First-principles data

| crystal | space group | case | theory | strain normal to the (001) plane [%] |
|---|---|---|---|---|
| tetragonal Co2WSi3 (cobalt tungsten silicide) | #115 | +0.8% (001) biaxial strain | HSE06 hybrid DFT | -0.614 |
| kesterite-type copper zinc tin sulphide | - | +3.6% (001) biaxial strain | r2SCAN meta-GGA | -4.540 |